Simulation summary

With r2SCAN meta-GGA, we obtain for pre-perovskite TiPbO₃ a net magnetic moment of 0.00 μB/formula unit. With optB86b-vdW, we obtain for CoAgCu2 (P2/m) (remark: another spin order may be lower) a net magnetic moment of 1.37 μB/formula unit. With r2SCAN meta-GGA, we obtain for MgS (P6₃/mmc) a net magnetic moment of 0.00 μB/formula unit. Calculations on Bi₄Nd₅Te (I4/m) with r²SCAN+rVV10 (remark: 4f moments left out) yield a net magnetic moment of 0.00 μB/formula unit. Calculations on Li₄BN₂Cl (R3̄m) with r2SCAN meta-GGA yield a net magnetic moment of 0.00 μB/formula unit. Calculations on B2 UAs with r²SCAN+SOC yield a net magnetic moment of 2.85 μB/formula unit. With r2SCAN meta-GGA, we obtain for Ca2RuO5 (I4/mmm) a net magnetic moment of 0.00 μB/formula unit. With r2SCAN meta-GGA, we obtain for In₄S₅ (I4/m) a net magnetic moment of 0.00 μB/formula unit. Calculations on PaRu2 (Cmmm) with r2SCAN meta-GGA yield a net magnetic moment of 0.00 μB/formula unit. Calculations on TaAlCaSrO₆ (Pc) with r2SCAN meta-GGA yield a net magnetic moment of 0.00 μB/formula unit. Calculations on NbVF6 (P1) with r²SCAN+U yield a net magnetic moment of 4.0 μB/formula unit. With r2SCAN meta-GGA, we obtain for LiSiON (Pna21) a net magnetic moment of 0.00 μB/formula unit. With r²SCAN+rVV10, we obtain for La₂O₂Te (I4/mmm) a net magnetic moment of 0.00 μB/formula unit. With r²SCAN+rVV10, we obtain for ZrCe₂Rb₃S₆ (C2/m) a net magnetic moment of 2.97 μB/formula unit. Calculations on CrS (P6₃/mmc) with BEEF-vdW (remark: not the ground state) yield a net magnetic moment of 3.70 μB/formula unit. With r2SCAN meta-GGA, we obtain for WZrFe₂O₈ (Amm2) (remark: not the ground state) a net magnetic moment of 10.00 μB/formula unit.